DFT results

- Fe9Al2Pt [P-3m1]: PBEsol+DMFT electronic specific heat coefficient 327.6 mJ/(mol K²)
- Mg2(SeO3)F2 [Pnma, No. 62]: r²SCAN vibrational entropy S_vib at T = 50 K 5.6 J/(mol K), vibrational entropy S_vib at T = 100 K 29.6 J/(mol K), vibrational entropy S_vib at T = 200 K 91.2 J/(mol K), vibrational entropy S_vib at T = 298 K 145.6 J/(mol K), vibrational entropy S_vib at T = 600 K 265.6 J/(mol K), vibrational entropy S_vib at T = 1000 K 362.4 J/(mol K)
- Y2Ge5 [Pmmn]: r²SCAN energy above the hull (EAH) 38 meV atom⁻¹, cohesive energy (E_coh) 4.50 eV atom⁻¹, N(EF) 0.33 per eV per atom, γ_band 5.53 mJ/(mol K²), mass density 6.10 g/cm^3
- Sr3Zn3Ga8 [Immm]: r²SCAN energy above the hull (EAH) 81 meV atom⁻¹, cohesive energy (E_coh) 2.70 eV atom⁻¹, N(EF) 0.24 per eV per atom, γ_band 7.8 mJ/(mol K²), mass density 5.90 g/cm^3
- MgBeGe2As4 [I-4, No. 82]: r²SCAN lowest Γ-point phonon frequency excluding acoustic modes (imaginary reported as negative) 88.07 cm-1, direction-averaged CLTE at room temperature 5.676 ppm/K, mean Gruneisen parameter ⟨γ⟩ (300 K) 0.690, heat capacity at constant pressure (300 K) 178.80 J/(mol K), third-law entropy at 298.15 K 231.20 J/(mol K)
- IrCoNi2Al4 [Pmm2]: PBEsol+DMFT electronic specific heat coefficient 10.048 mJ/(mol K²)
- BaAu4 [C2/m, No. 12]: r²SCAN energy above the hull (EAH) 43 meV atom⁻¹, cohesive energy (E_coh) 3.65 eV atom⁻¹, N(EF) 0.25 per eV per atom, γ_band 2.95 mJ/(mol K²), mass density 12.52 g/cm^3, SOC-corrected formation energy -0.497 eV atom⁻¹
- 6H-CaAlSi: r²SCAN vibrational entropy S_vib at T = 50 K 6.6 J/(mol K), vibrational entropy S_vib at T = 100 K 25.2 J/(mol K), vibrational entropy S_vib at T = 200 K 59.7 J/(mol K), vibrational entropy S_vib at T = 298 K 85.2 J/(mol K), vibrational entropy S_vib at T = 600 K 134.4 J/(mol K), vibrational entropy S_vib at T = 1000 K 171.9 J/(mol K)
- NbS2 (niobium disulfide) [P6_3/mmc, No. 194]: PBEsol+DMFT electronic specific heat coefficient 5.226 mJ/(mol K²) [experimental value: NbS2 (phase not stated): Sommerfeld coefficient 10.71 mJ/(mol K²)]
- Ca2LaPt2PdSn3 [Amm2, No. 38]: PBEsol+DMFT electronic specific heat coefficient 11.016 mJ/(mol K²)
- PuBr5Cl [Cm, No. 8]: r2SCAN+rVV10 energy above the hull (EAH) 130 meV atom⁻¹, cohesive energy (E_coh) 2.88 eV atom⁻¹, N(EF) 0.22 per eV per atom, γ_band 3.57 mJ/(mol K²), mass density 4.76 g/cm^3, SOC-corrected formation energy -1.128 eV atom⁻¹
- CoNiCu [I4mm, No. 107]: PBEsol+DMFT electronic specific heat coefficient 56.40 mJ/(mol K²)
- Ir3PtGe4 [Pm, No. 6]: r²SCAN energy above the hull (EAH) 0.0 meV atom⁻¹, cohesive energy (E_coh) 5.72 eV atom⁻¹, N(EF) 0.32 per eV per atom, γ_band 5.92 mJ/(mol K²), mass density 13.98 g/cm^3, SOC-corrected formation energy -0.376 eV atom⁻¹
- Mn2S3 (manganese(III) sulfide) [R-3c, No. 167], 6 GPa: PBEsol+DMFT electronic specific heat coefficient 50.35 mJ/(mol K²)
- solid CoSb3: r²SCAN relative formation volume -11.9 %, energy of formation ΔEf -57.6 kJ/mol, reaction energy for formation from competing phases -28.8 kJ/mol, Young's modulus of elasticity 160 GPa, B0 92 GPa, shear modulus (μ) 66 GPa
- Ti2WP2 [P4/mbm]: PBEsol+DMFT electronic specific heat coefficient 7.810 mJ/(mol K²)
- LaMgOsO6 [P312, No. 149]: r²SCAN energy above the hull (EAH) 33 meV atom⁻¹, cohesive energy (E_coh) 5.67 eV atom⁻¹, N(EF) 0.44 per eV per atom, γ_band 9.36 mJ/(mol K²), mass density 6.22 g/cm^3, SOC-corrected formation energy -2.250 eV atom⁻¹
- Sc6In2ON [Fm-3m, No. 225]: r²SCAN energy above the hull (EAH) 0.0 meV atom⁻¹, cohesive energy (E_coh) 5.11 eV atom⁻¹, N(EF) 0.57 per eV per atom, γ_band 13.5 mJ/(mol K²), mass density 5.00 g/cm^3
- MgNi3O4 [Pm-3n, No. 223]: PBEsol+DMFT electronic specific heat coefficient 64.456 mJ/(mol K²)
- NiPtBi6 [C2/m, No. 12]: r2SCAN+rVV10 energy above the hull (EAH) 34 meV atom⁻¹, cohesive energy (E_coh) 3.36 eV atom⁻¹, N(EF) 0.55 per eV per atom, γ_band 10.40 mJ/(mol K²), mass density 11.01 g/cm^3, SOC-corrected formation energy -0.015 eV atom⁻¹
- vivianite (Fe3(PO4)2·8H2O): r2SCAN+U+rVV10 Cv (T = 50 K) 59 J/(mol K), Cv (T = 100 K) 189 J/(mol K), Cv (T = 200 K) 363 J/(mol K), Cv (T = 298 K) 477 J/(mol K), Cv (T = 600 K) 655 J/(mol K), Cv (T = 1000 K) 755 J/(mol K)
- Ca2CuZn6 [P-3m1]: r²SCAN energy above the hull (EAH) 66 meV atom⁻¹, cohesive energy (E_coh) 2.08 eV atom⁻¹, N(EF) 0.46 per eV per atom, γ_band 9.63 mJ/(mol K²), mass density 5.53 g/cm^3
- Ta6MnAl [Pm-3]: r²SCAN energy above the hull (EAH) 47 meV atom⁻¹, cohesive energy (E_coh) 6.92 eV atom⁻¹, N(EF) 0.71 per eV per atom, γ_band 13.36 mJ/(mol K²), mass density 14.15 g/cm^3, SOC-corrected formation energy -0.105 eV atom⁻¹
- VFe3Al2 [Cmmm, No. 65]: r²SCAN energy above the hull (EAH) 61 meV atom⁻¹, cohesive energy (E_coh) 4.51 eV atom⁻¹, N(EF) 0.62 per eV per atom, γ_band 8.76 mJ/(mol K²), mass density 6.30 g/cm^3
- BaCaCuSb2 [Cmc2_1, No. 36]: r2SCAN+rVV10 energy above the hull (EAH) 87 meV atom⁻¹, cohesive energy (E_coh) 3.71 eV atom⁻¹, N(EF) 0.54 per eV per atom, γ_band 6.30 mJ/(mol K²), mass density 5.37 g/cm^3, SOC-corrected formation energy -0.881 eV atom⁻¹
- MgIn19 [P4/mmm, No. 123]: r²SCAN cohesive energy (E_coh) 2.38 eV atom⁻¹, N(EF) 0.41 per eV per atom, γ_band 19.4 mJ/(mol K²), mass density 7.07 g/cm^3
- In4PAs2Sb [I-4, No. 82]: PET-OMAD-S (machine-learned potential) lowest Γ-point phonon frequency excluding acoustic modes (imaginary reported as negative) 49.16 cm-1, direction-averaged CLTE at room temperature 3.141 ppm/K, mean Gruneisen parameter ⟨γ⟩ (300 K) 0.366, heat capacity at constant pressure (300 K) 189.36 J/(mol K), third-law entropy at 298.15 K 310.72 J/(mol K)
- CaMg2In2 [I4/mmm, No. 139]: r²SCAN energy above the hull (EAH) 30 meV atom⁻¹, cohesive energy (E_coh) 2.39 eV atom⁻¹, N(EF) 0.42 per eV per atom, γ_band 5.00 mJ/(mol K²), mass density 3.98 g/cm^3
- La3FeAu [C2/m, No. 12]: r²SCAN energy above the hull (EAH) 116 meV atom⁻¹, cohesive energy (E_coh) 4.24 eV atom⁻¹, N(EF) 0.89 per eV per atom, γ_band 10.45 mJ/(mol K²), mass density 7.70 g/cm^3, SOC-corrected formation energy -0.273 eV atom⁻¹
- PrOs2B2 [Fddd, No. 70]: r²SCAN (remark: 4f levels left out) energy above the hull (EAH) 0.0 meV atom⁻¹, N(EF) 0.36 per eV per atom, γ_band 4.25 mJ/(mol K²), mass density 11.85 g/cm^3, SOC-corrected formation energy -0.488 eV atom⁻¹
- Y2Mo3Si4 [P2_1/c, No. 14]: r²SCAN energy above the hull (EAH) 7 meV atom⁻¹, cohesive energy (E_coh) 5.55 eV atom⁻¹, N(EF) 0.32 per eV per atom, γ_band 6.84 mJ/(mol K²), mass density 6.36 g/cm^3
- Sr2Ir3Sn [R-3m, No. 166]: r²SCAN energy above the hull (EAH) 110 meV atom⁻¹, cohesive energy (E_coh) 5.08 eV atom⁻¹, N(EF) 0.61 per eV per atom, γ_band 8.58 mJ/(mol K²), mass density 11.77 g/cm^3, SOC-corrected formation energy -0.365 eV atom⁻¹